Calculated properties

## CdSb2 (space group P43212)
r2SCAN + SOC results
spin splitting ΔEVB: 19 meV
conduction-band spin splitting: 0.00 meV

## LaMn2Sn2N (space group Cmmm)
PET-OMat-S (machine-learned potential) results
bulk modulus: 78 GPa

## (11-21)-oriented RbCuSe surface (space group P-6m2)
r2SCAN+rVV10 results
specific surface energy: 0.43 J m-2

## P2S5 (space group C2/c), As substituting for S (site 2 of 3), 1 in 40
HSE06+D3 results
calculated largest energy gap near the Fermi level: 1.209 eV
calculated ε(lowest unoccupied) − ε(highest occupied): 1.209 eV
net magnetic moment of the simulation cell (spin only): 1 μB
largest local spin magnetic moment μ_spin: 0.326 μB

## CaYPt4Si4 (space group P4mm), (100) surface
r²SCAN results
remark: on the YPt2Si2 side of (100), S next to Y, H to Pt
DFT-r2SCAN energy of side-by-side H2S dissociation products: -1.88 eV

## NbMoC (space group Fdd2)
r²SCAN results
stiffness coefficient c44: 132 GPa
stiffness coefficient c55: 132 GPa
stiffness coefficient c66: 173 GPa

## Ce2Zn3Ge6 (space group Cmcm)
r²SCAN results
Ce 5d partial density of states at the Fermi level per eV per Ce atom: 0.35
Ce 4f partial density of states at the Fermi level per eV per Ce atom: 0.61
Zn 3d partial density of states at the Fermi level per eV per Zn atom: 0.009
Ge 4s partial density of states at the Fermi level per eV per Ge atom: 0.023
Ge 4p partial density of states at the Fermi level per eV per Ge atom: 0.18

## Y3IrIn5 (space group P-62m)
r²SCAN results
DOS(EF) (with SOC): 0.34 per eV per atom

## Ti2NbAs2 (space group P4/mbm)
r²SCAN results
volume-specific absorption cross-section σ_abs/V of a small sphere in H₂O (400–700 nm): 15 μm²/μm³
volume-specific absorption cross-section σ_abs/V of a small sphere in H₂O (700–1350 nm): 5.5 μm²/μm³

## Y4Ru2Cu (space group R-3m)
r²SCAN results
electric field gradient Vzz at Ru: -0.07 ×10²¹ V/m²
EFG asymmetry parameter η at the Ru site: 0.00
Ru quadrupolar coupling magnitude: 0.785 MHz
highest NQR transition frequency for Ru: 0.235 MHz
electric field gradient Vzz at Cu: 0.26 ×10²¹ V/m²
EFG asymmetry parameter η at the Cu site: 0.00

## O3-type NaCoO2
r2SCAN+U results
frequency of the most intense IR-active phonon: 555 cm⁻¹
highest infrared intensity among the vibrational modes: 1289 km/mol
total infrared intensity: 1591 km/mol
highest LO frequency of the IR-active modes: 680 cm⁻¹

## CdCo3P8O24 (space group C2)
r2SCAN+U results
electric field gradient Vzz at Cd: 4.41 ×10²¹ V/m²
EFG asymmetry parameter η at the Cd site: 0.22

## LiVCl4 (space group P-1), at 300 K
r2SCAN+U+rVV10 results
median speed of heat-carrying phonons along the lowest-κ direction: 1.5 km/s
median phonon lifetime (heat-carrying modes, minimum-κ direction): 12 ps

## In6Sn8S19 (space group P1)
r²SCAN results
electron effective mass along the a axis: 0.37 m0
electron effective mass along a direction 12° from [001]: 1.3 m0
electron effective mass at 10° from the normal to the ac plane: 3.1 m0

## Bi3InSe6 (space group R3m)
HSE06+D3 results
enthalpy of formation: -0.47 eV per atom

## BaPtSi3 (space group I4mm)
r²SCAN results
5p-projected electron count per Ba site in the occupied bands: 5.9
barium 5p band centre (filled states only, Fermi level at zero): -13.05 eV
5d-projected electron count per Pt site in the occupied bands: 9.0
platinum 5d band centre (filled states only, Fermi level at zero): -4.14 eV
3p-projected electron count per Si site in the occupied bands: 2.9
silicon 3p band centre (filled states only, Fermi level at zero): -3.61 eV

## Ti3MoSi2 (space group P-3m1)
PBEsol results
volume per atom: 14.5 Å³/atom

## CuMgZn2S4 (space group I-42m)
r²SCAN results
volume-specific absorption cross-section σ_abs/V of a small sphere in H₂O (400–700 nm): 3.4 μm²/μm³
volume-specific absorption cross-section σ_abs/V of a small sphere in H₂O (700–1350 nm): 12 μm²/μm³

## stannite Cu2ZnGeS4 (space group I-42m), n-type carriers
PBEsol on HSE06 bands + SOC results
maximum phonon energy: 48 meV

## Ba3MgSn3 (space group C2/m)
r²SCAN results
dNN(Mg–Sn): 3.00 Å
nearest-neighbour Sn–Sn distance: 3.00 Å
dNN(Ba–Sn): 3.60 Å

## 1T-SnS2, Sn-site Fe (Fe_Sn)
r2SCAN+rVV10 with HSE06 band edges results
remark: further charges may be stable
spectral width of the emission at T = 300 K (h⁺ capture, initial q = -1): 0.28 eV

## (112)-oriented SrPdCd2 surface (space group Cmcm)
r²SCAN results
specific surface energy: 0.74 J m-2

## SrLa2SnO6 (space group R3), -1% biaxial strain in the (0001) plane
mBJ results
calculated band gap: 4.82 eV

## Mg3Ru3Ga2B (space group P-62m)
r²SCAN results
L* (CIELAB colour): 75
redness (a*): 1
b* (CIELAB color): 4
CIE 1976 a,b chroma: 4